monoclinic NiWO4 by derived from displacements and Berry phases for the dielectric response (r2SCAN+U) => mean frequency of the polar vibrations 304 cm⁻¹